| compound | space group | system | functional | electronic heat capacity coefficient γ [mJ/(mol K²)] | observed |
|---|---|---|---|---|---|
| NbGa | P21/m, #11 | - | PBEsol+DMFT | 1.280 | - |
| CaCo2Ge2 | I4/mmm, #139 | - | PBEsol+DMFT | 6.090 | - |
| VHf2SeS5 | Cm, #8 | at 1 GPa | PBEsol+DMFT | 40.230 | - |
| TaNiCu4 | F-43m, #216 | on the lattice of TaPtCu4 | PBEsol+DMFT | 12.372 | - |
| Ta2RuPt | Cmmm, #65 | - | PBEsol+DMFT | 4.936 | - |
| CoIn2Ni9 | P4/mmm, #123 | - | PBEsol+DMFT | 137.3 | - |
| YNi2Ga | P63/mmc, #194 | - | PBEsol+DMFT | 5.956 | - |
| MgTi2Ir | Fm-3m, #225 | - | PBEsol+DMFT | 12.040 | - |
| Y4Ru2Ag | - | thin film exposing the (0001) face, about 8 Å thick (on the ordered crystal's own axes), with La for the outermost Y | PBEsol+DMFT | 7.735 | - |
| CoNi3Cu2 | P3m1, #156 | - | PBEsol+DMFT | 59.088 | - |
| TiGe | Cmcm, #63 | - | PBEsol+DMFT | 2.592 | - |
| Co3NiS6 | R-3, #148 | - | PBEsol+DMFT | 17.54 | - |
| SnTi3CGe3 | P3m1, #156 | - | PBEsol+DMFT | 17.144 | - |
| titanium(II) sulfide (TiS) | P-6m2, #187 | +1.6% biaxial strain in the (11-20) plane | PBEsol+DMFT | 0.784 | - |
| Co2P | I4/mmm | - | PBEsol+DMFT | 4.713 | - |
| NiSiP2 | P-4m2, #115 | P-4m2 order | PBEsol+DMFT | 4.744 | - |
| La3Ni2N6 | I4/mmm, #139 | at 6 GPa | PBEsol+DMFT | 9.79 | - |
| CoCuAs | P4/nmm, #129 | - | PBEsol+DMFT | 10.224 | - |
| BaTiAs2 | P63/mmc, #194 | +3.6% biaxial strain in the (0001) plane | PBEsol+DMFT | 2.584 | - |
| NiCu2Si | I4/mmm, #139 | - | PBEsol+DMFT | 3.212 | - |
| corundum vanadium(III) oxide (V2O3) | R-3c, #167 | - | PBEsol+DMFT | 45.340 | - |
| titanium mononitride (TiN) | - | - | PBEsol+DMFT | 2.360 | Sommerfeld coefficient 2.5 mJ/(mol K²) (low-temperature specific heat) |
| ScNi | Pm-3m, #221 | - | PBEsol+DMFT | 3.578 | - |
| CoPtSi4 | R-3m, #166 | - | PBEsol+DMFT | 2.658 | - |